DFT results

ZrLa2SrO6 (R-3) | SevenNet-l3i5 (machine-learned potential) | volume of the conventional unit cell (hexagonal axes, 30 atoms): 496.3 Å³
KAl3S2O14H6 (R-3m) | B3LYP | volume of the conventional unit cell (hexagonal axes, Z = 3): 764.4 Å³
demicheleite-(Cl) (BiSCl) | PBE+D3(BJ) | volume of the conventional unit cell: 303.1 Å³ | number of atoms in the cell: 12 | volume per atom: 25.26 Å³
InCdPS (R3m) | PET-OMat-S+D3(BJ) (machine-learned potential) | volume of the conventional unit cell (hexagonal axes, Z = 3): 305.0 Å³ | volume per atom: 25.42 Å³
RbNiFeF7 (Pc) | r²SCAN+U | volume of the conventional unit cell: 273.4 Å³ | number of atoms in the cell: 20 | volume per atom: 13.67 Å³
ordered Na0.5Li0.5Sn2O3 (P-3m1) | MACE-MPA-0 (machine-learned potential) | volume of the conventional unit cell: 201.5 Å³ | number of atoms in the cell: 12 | volume per atom: 16.79 Å³
Rh6KSb4 (P-6m2) | r²SCAN | volume of the conventional unit cell: 202.0 Å³ | number of atoms in the cell: 11
Ni3Pt2Fe2 (Cmmm) | PBEsol | volume of the conventional unit cell (Z = 2): 171.2 Å³
Ta2Ti3N6 (C2/m) | r²SCAN | volume of the conventional unit cell (22 atoms): 229.7 Å³ | volume per atom: 10.44 Å³
Nb3Ti2C (P-1) | r²SCAN | volume of the conventional unit cell (Z = 2): 186.7 Å³
Si (C2/m) | r²SCAN | volume of the conventional unit cell: 334.5 Å³ | number of atoms in the cell: 16
Sn4Ge4SSe5Te2 (Pm) | rev-vdW-DF2 | volume of the conventional unit cell: 421.2 Å³ | number of atoms in the cell: 16 | volume per atom: 26.33 Å³
η2-CuAl (C2/m) | PET-OMAD-S (machine-learned potential) | volume of the conventional unit cell (Z = 10): 272.0 Å³ | volume per atom: 13.60 Å³
AgMgLa (P-62m) | PBE | volume of the conventional unit cell: 238.6 Å³ | number of atoms in the cell: 9
HfTe2 (P-3m1) | PBE+D3(BJ) | volume of the conventional unit cell: 85.66 Å³ | number of formula units Z: 1 | volume per atom: 28.55 Å³
Al2W3Ti3 (R32) | r²SCAN | volume of the conventional unit cell (hexagonal axes, 24 atoms): 378.2 Å³
GaZr2N (P6_3/mmc) | r²SCAN+D3(BJ)-ATM | volume of the conventional unit cell: 127.7 Å³ | number of formula units Z: 2
B2 RhHf | PET-OMATPES (a learned potential that was trained on r²SCAN), at its own relaxed structure and not DFT's | volume of the conventional unit cell (Z = 1): 34.28 Å³
zincospiroffite (Zn2Te3O8) | HSE06+D3 | volume of the conventional unit cell (52 atoms): 741.5 Å³
Cu3AsF12 (Im-3m) | r²SCAN | volume of the conventional unit cell (Z = 2): 439.0 Å³ | volume per atom: 13.72 Å³
VTi4N4 (I4/m) | r²SCAN | volume of the conventional unit cell (18 atoms): 185.4 Å³ | volume per atom: 10.30 Å³
ordered FeSi1.25Ge0.75 (C2) | SCAN | volume of the conventional unit cell (24 atoms): 360.9 Å³
VCrAs4 (Cm) | r²SCAN | volume of the conventional unit cell (Z = 2): 193.8 Å³
GaIn2As3 (P3m1) | PBEsol | volume of the conventional unit cell (Z = 1): 158.1 Å³ | volume per atom: 26.36 Å³